DFT results

* Hg2Pb4SSe4Te (Cm): optB88-vdW unit cell volume 853.6 Å³, number of formula units Z 2, volume per atom 35.56 Å³
* SrAlGaPo4 (I222): rev-vdW-DF2 cell volume V (Z = 2) 506.7 Å³, volume per atom 36.19 Å³